Simulation summary

r²SCAN+rVV10 gives monoclinic Y₂Ge₃Si₂ (space group C2/m) a volume of the conventional unit cell (14 atoms) of 279.1 Å³. DFT (PBEsol) gives Sr3BrCl5 (space group Amm2) a volume of the conventional unit cell of 471.4 Å³ and a number of formula units Z of 2. r2SCAN meta-GGA predicts that tetragonal RhAl₇ (space group P4/mmm) has a volume of the conventional unit cell of 120.8 Å³ and a number of formula units Z of 1. HSE06 hybrid DFT predicts that Li2Ba2AsBi (space group P-6m2) has a volume of the conventional unit cell of 180.8 Å³ and a number of atoms in the cell of 6. HSE06 hybrid DFT predicts that monoclinic Cd₂Al₈Sb₂AsP₅Se₂ (space group Pm) has a volume of the conventional unit cell of 474.3 Å³, a number of atoms in the cell of 20 and a volume per atom of 23.71 Å³. HSE06+D3 predicts that C6H12P2O8 (space group P-1) has a volume of the conventional unit cell of 296.3 Å³ and a number of atoms in the cell of 28. DFT-LDA predicts that rhombohedral SrGaB₂S₆ (space group R3̄) has a volume of the conventional unit cell (hexagonal axes, 30 atoms) of 619.6 Å³. r2SCAN meta-GGA predicts that orthorhombic Ba₃CaTe₂Se₂ (space group Ima2) has a volume of the conventional unit cell of 1200 Å³ and a number of formula units Z of 4. HSE06 hybrid DFT predicts that luzonite Cu₃AsS₄ has a volume of the conventional unit cell (Z = 2) of 295.4 Å³. r2SCAN meta-GGA gives orthorhombic ZrTiGe₂Si₂ (space group F222) a volume of the conventional unit cell of 388.6 Å³ and a number of formula units Z of 4. PET-OMat-S (machine-learned potential) predicts that monoclinic Sr₂CaYMg₈Pt₄ (space group Cm) has a volume of the conventional unit cell of 757.5 Å³, a number of formula units Z of 2 and a volume per atom of 23.67 Å³. r2SCAN meta-GGA gives orthorhombic Sr2Ge (space group Pnma) a volume of the conventional unit cell (12 atoms) of 404.3 Å³. DFT (PBEsol) gives rutile NbO2 (space group P42/mnm) a volume of the conventional unit cell of 70.13 Å³ and a number of formula units Z of 2. r2SCAN meta-GGA gives cubic Cs₂InAuBr₆ (space group Fm3̄m) a volume of the conventional unit cell of 1351 Å³, a number of atoms in the cell of 40 and a volume per atom of 33.78 Å³. PET-OMAD-S (machine-learned potential) gives rhombohedral AuAgTl₆ (space group R3̄m) a volume of the conventional unit cell (hexagonal axes, Z = 3) of 604.4 Å³. BEEF-vdW predicts that Ge4S7O (space group Cm) has a volume of the conventional unit cell (Z = 2) of 501.3 Å³.